Simulation summary

Compound  Symmetry  Method  Extinction ratio of the wire-grid polariser at a wavelength of 248 nm [dB]  Transmittance of the wire-grid polariser at a wavelength of 248 nm [%]
ZnBe3Se4  P-43m  Meep, on r2SCAN with the gap of HSE06  8.0  58
KHg12  Im-3  Meep, on r2SCAN  12.4  40